First-principles data

DFT (PBEsol) run on LaTh2Mn3C6 (Amm2) finished: shear modulus = 85 GPa, Young's modulus = 218 GPa
r2SCAN meta-GGA run on schreibersite (Fe3P) finished: shear modulus = 74 GPa, Young's modulus = 194 GPa
r2SCAN meta-GGA run on Ir6Ga3Sn2B2 (P-62m) finished: shear modulus = 93.6 GPa, Young's modulus = 244 GPa, Poisson ratio = 0.30, density = 13.7 g/cm³, hydrostatic bulk modulus = 206 GPa, universal anisotropy index = 0.41
r2SCAN meta-GGA run on Sc4AsTe2Se (P2/m) finished: shear modulus = 47.2 GPa, Young's modulus = 118 GPa, Poisson ratio = 0.24, density = 5.34 g/cm³, hydrostatic bulk modulus = 76.5 GPa, universal anisotropy index = 0.67
r2SCAN meta-GGA run on HfTi4Ir (C2/m) finished: shear modulus = 72.0 GPa, Young's modulus = 185 GPa, Poisson ratio = 0.28, density = 9.09 g/cm³, hydrostatic bulk modulus = 141 GPa, universal anisotropy index = 0.16
r2SCAN meta-GGA run on Y3Au4Zn2 (Amm2) finished: shear modulus = 30 GPa, Young's modulus = 82 GPa
r2SCAN meta-GGA run on V6Cr2Ga (C2/m) finished: shear modulus = 64.3 GPa, Young's modulus = 164 GPa, Poisson ratio = 0.27, density = 6.64 g/cm³, hydrostatic bulk modulus = 119 GPa, universal anisotropy index = 0.20
r²SCAN+rVV10 run on InSb3O6 (R-3) finished: shear modulus = 29 GPa, Young's modulus = 76 GPa
r2SCAN meta-GGA run on Sc6AsP5 (C2/m) finished: shear modulus = 68.0 GPa, Young's modulus = 166 GPa, Poisson ratio = 0.22, density = 3.62 g/cm³, hydrostatic bulk modulus = 101 GPa, universal anisotropy index = 0.32
r2SCAN meta-GGA run on Mo3B2 (P4/mbm) finished: shear modulus = 186 GPa, Young's modulus = 467 GPa
r²SCAN+rVV10 run on C18H46Cl2N2O2Si2 (P-1) finished: shear modulus = 5.6 GPa, Young's modulus = 14.6 GPa, Poisson ratio = 0.30, density = 1.20 g/cm³, hydrostatic bulk modulus = 11.5 GPa, universal anisotropy index = 1.9
r2SCAN meta-GGA run on ScNiGa2 (Cmcm) finished: shear modulus = 69.2 GPa, Young's modulus = 174 GPa, Poisson ratio = 0.26, density = 6.60 g/cm³, hydrostatic bulk modulus = 119 GPa, universal anisotropy index = 0.62
r²SCAN+rVV10 run on GeSb2Po2Te2 (R-3m) finished: shear modulus = 25 GPa, Young's modulus = 62 GPa
r2SCAN meta-GGA run on Ca2Ni4SnSi (P-3m1) finished: shear modulus = 36.8 GPa, Young's modulus = 95.0 GPa, Poisson ratio = 0.29, density = 5.24 g/cm³, hydrostatic bulk modulus = 69.6 GPa, universal anisotropy index = 1.9
r2SCAN meta-GGA run on Sc6CSe5 (C2/m) finished: shear modulus = 55.1 GPa, Young's modulus = 137 GPa, Poisson ratio = 0.24, density = 4.87 g/cm³, hydrostatic bulk modulus = 87.5 GPa, universal anisotropy index = 0.15
r2SCAN meta-GGA run on LaYMg2Ag4 (R-3m) finished: shear modulus = 15.7 GPa, Young's modulus = 43.3 GPa, Poisson ratio = 0.38, density = 6.51 g/cm³, hydrostatic bulk modulus = 56.1 GPa, universal anisotropy index = 1.3